Calculated properties

According to hybrid DFT (HSE06), RbCuSe [P63/mmc] has a unit cell volume of 159.8 Å³, a number of atoms in the cell of 6 and a volume per atom of 26.63 Å³. At the SevenNet-l3i5+D3(BJ) (machine-learned potential) level, BaBi₂F₁₂ [P-1, No. 2] shows a unit cell volume of 238.1 Å³, a number of atoms in the cell of 15 and a volume per atom of 15.87 Å³. At the r2SCAN+rVV10 level, O₃RaSb [Fm-3m, No. 225] shows a unit cell volume (Z = 8) of 623.2 Å³. At the DFT (PBEsol) level, GaN₂Sc [R-3m, No. 166] shows a unit cell volume (hexagonal axes) of 123.2 Å³ and a number of formula units Z of 3. At the PBE+D3(BJ) level, GaSeTeTl [R3m, No. 160] shows a unit cell volume (hexagonal axes) of 360.3 Å³ and a number of formula units Z of 3. According to DFT (PBE), AuK₃Li₂Te₃ [P6₃/mmc, No. 194] has a unit cell volume of 579.4 Å³ and a number of atoms in the cell of 18. At the DFT (r2SCAN) level, Bi₄C₆Cs₂Ta₂Zr₇ [P-1, No. 2] shows a unit cell volume (Z = 1) of 468.5 Å³. According to r2SCAN+U, FeO₆Pd₂ [P3, No. 143] has a unit cell volume (18 atoms) of 186.1 Å³. According to r2SCAN+rVV10, Br₂Cd [R-3m, No. 166] has a unit cell volume (hexagonal axes) of 517.3 Å³ and a number of formula units Z of 6. At the r2SCAN+rVV10 level, C₈H₈BrN₃O₂S [P-1, No. 2] shows a unit cell volume of 505.5 Å³ and a number of atoms in the cell of 46. According to hybrid DFT (HSE06), AlGeNi [F-43m, No. 216] has a unit cell volume of 174.4 Å³ and a number of formula units Z of 4. At the DFT (LDA) level, AlBiO₃ [Cm, No. 8] shows a unit cell volume of 114.1 Å³ and a number of formula units Z of 2. At the r2SCAN+rVV10 level, Na₂O₂ [Immm, No. 71] shows a unit cell volume of 101.8 Å³ and a number of atoms in the cell of 8. According to DFT (PBEsol), Nb3VC2 [P3m1] has a unit cell volume (6 atoms) of 78.99 Å³. At the r2SCAN+U level, F₇NiRh [P-1, No. 2] shows a unit cell volume of 221.4 Å³, a number of formula units Z of 2 and a volume per atom of 12.30 Å³. According to DFT (r2SCAN), TiNbMoB6 [P-6m2] has a unit cell volume (Z = 1) of 79.29 Å³.